Calculated properties

crystal	symmetry	functional	remark	top optical phonon [cm⁻¹]
SrSi	Cmcm	DFT-PBEsol	without LO-TO splitting	353
MoRuCo₂	#123	DFT-PBEsol	without LO-TO splitting	238